Simulation summary

Ni6Ir2Si (space group C2/m); r²SCAN; cell volume: 207.4 Å³; number of atoms in the cell: 18